Calculated properties

Calculations on lithium ruthenate (Li2RuO3) (C2/m, no. 12) with r²SCAN yield an energy above hull (E_hull) of 0.0 meV atom⁻¹, an E_coh of 4.71 eV/atom, a total DOS at the Fermi energy of 0.02 per eV per atom, a bare electronic specific heat coefficient γ of 0.36 mJ/(mol K²) and a mass density of 5.18 g/cm³.

Calculations on Cd2Sn2SbAs3 (C2, no. 5) with r2SCAN+rVV10, harmonic yield a maximum phonon frequency (r2SCAN) of 227 1/cm, a r2SCAN vibrational entropy at 298 K of 327.2 J/(mol K), a r2SCAN imaginary soft-mode frequency (most negative value, 0 if none) of 0 1/cm, an average vibrational frequency of Sb (r2SCAN) of 124 1/cm and an average force constant of the Sb atoms from the r2SCAN meta-GGA of 135 N/m.

Calculations on Ca2SeTe (P-6m2, no. 187) with PBEsol yield a standard entropy at 298.15 K of 160.44 J/(mol K).

With PBEsol+DMFT at 600 K with a fixed double counting, we obtain for Hf4TiC5 (R-3m) a magnetic-ion character at the poorer band edge in DMFT, set to 0 if gapless or if a wide band determines the gap of 0.00 % and an electronic heat capacity coefficient by DMFT of 3.38 mJ/(mol K²).

With r²SCAN, we obtain for ScNiGe2 (R-3m) an energy above hull (E_hull) of 72 meV atom⁻¹, an E_coh of 4.68 eV/atom, a total DOS at the Fermi energy of 0.36 per eV per atom, a bare electronic specific heat coefficient γ of 3.36 mJ/(mol K²) and a mass density of 6.43 g/cm³.

With r2SCAN+rVV10, we obtain for amorphous Ge16Se62Te22 (remark: a learned potential made the glass) a vibrational entropy (300 K) of 5.26 k_B per atom and a ZPVE of 24.7 meV atom⁻¹.

With PBEsol, we obtain for BaSrAuP (F-43m) a lowest Γ-point phonon frequency excluding acoustic modes (imaginary reported as negative) of 68.65 1/cm, a directionally averaged linear coefficient of thermal expansion (CTE) at 300 K of 16.99 ppm/°C, a heat-capacity-weighted average of the mode Grüneisen parameters at 300 K of 1.620, a constant-pressure heat capacity at 300 K of 99.88 J/(mol K), a standard entropy at 298.15 K of 188.00 J/(mol K) and an optical anisotropy Δn (ne − no) of 0.000.

Calculations on Pd2AgSb2 (C2/m) with r²SCAN yield an energy above hull (E_hull) of 96 meV atom⁻¹, an E_coh of 3.48 eV/atom, a total DOS at the Fermi energy of 0.34 per eV per atom, a bare electronic specific heat coefficient γ of 3.95 mJ/(mol K²), a mass density of 9.19 g/cm³ and a ΔEf with SOC of -0.241 eV/atom.